Computed values

According to DFT-r2SCAN, cubic LaPt4Au in F-43m has an intraband plasma frequency of 4.98 eV, a vF,rms of 5.96 ×10⁵ m/s and a product of electrical resistivity ρ and carrier mean free path λ of 12.3 ×10⁻¹⁶ Ω m².

At the r2SCAN+U level, tetragonal Sr2CoHfO6 in P4/mmm (remark: has imaginary modes) shows a lowest phonon frequency ω_min (imaginary shown as negative) of -295 cm-1.

At the DFT-r2SCAN level, Ag4Au4In in I4/mmm shows a ⟨V_Bader⟩(Ag) of 16.4 Å^3, a ⟨V_Bader⟩(Au) of 19.7 Å^3 and a ⟨V_Bader⟩(In) of 16.0 Å^3.

According to DFT-r2SCAN, rhombohedral V5Zn2C3 in R-3m has a real part of the relative permittivity at 633 nm of 2.1 and an imaginary part of the dielectric function at 633 nm of 24.